According to HSE, a Si-on-Zn antisite in orthorhombic ZnSiN2 (Pna21, #33) (remark: further charges may be stable) has a transition level above valence band (+2/0) of 4.14 eV and a transition level below conduction band (+2/0) of 0.69 eV.
According to r²SCAN with HSE06 band edges, a W-for-Hf substitution in ferroelectric orthorhombic HfO2 (remark: further charges may be stable) has a transition level above valence band (+2/+1) of 2.96 eV, a transition level below conduction band (+2/+1) of 3.13 eV, a transition level above valence band (+1/0) of 3.29 eV, a transition level below conduction band (+1/0) of 2.79 eV and a transition level above valence band (0/-1) of 4.65 eV.
At the HSE level, a N-for-O substitution in Pr5Si2O8(SeO3)3F (P-1, #2) (crystallographic site 2i, (x, y, z) = (0.36, 0.67, 0.09)) (remark: further charges may be stable; 4f levels left out) shows a transition level above valence band (+1/-1) of 1.99 eV and a transition level below conduction band (+1/-1) of 3.59 eV.
According to r²SCAN+rVV10 with HSE06 band edges, a K interstitial in K3Au3Sb2 (R-3m, #166) has a transition level above valence band (+1/0) of 1.38 eV and a transition level below conduction band (+1/0) of 0.01 eV.
According to r²SCAN+rVV10 with HSE06 band edges, a Tb-for-Ge substitution in Ge3TeSe2 (P3m1, #156) (Wyck. 1a, frac. coords. 0 0 0) (remark: 4f levels left out) has a transition level above valence band (+1/-1) of 0.58 eV and a transition level below conduction band (+1/-1) of 0.11 eV.
According to DD-RSH-CAM, a substitutional B dopant in open-framework Si (Si24) (Cmcm, #63) (Wyckoff site 8f, x = 0, y = 0.03, z = 0.09) has a transition level above valence band (0/-1) of 0.03 eV and a transition level below conduction band (0/-1) of 0.97 eV. When Si (Fd-3m) is measured, the defect level above the valence band is 0.045 eV (for B, shallow acceptor). When Si (diamond, Fd-3m) is measured, the defect level above the valence band is 0.045 eV (for B, acceptor).
According to r²SCAN+rVV10 with HSE06 band edges, a missing Hf atom in 1T-HfSe2 has a transition level above valence band (+2/0) of 0.10 eV, a transition level below conduction band (+2/0) of 1.06 eV, a transition level above valence band (0/-2) of 0.53 eV and a transition level below conduction band (0/-2) of 0.63 eV.
At the DD-RSH-CAM level, interstitial O in rhombohedral BaTiO3 (R3m) shows a transition level above valence band (+2/+1) of 0.55 eV, a transition level below conduction band (+2/+1) of 4.68 eV, a transition level above valence band (+1/0) of 1.55 eV, a transition level below conduction band (+1/0) of 3.67 eV, a transition level above valence band (0/-2) of 3.64 eV and a transition level below conduction band (0/-2) of 1.58 eV.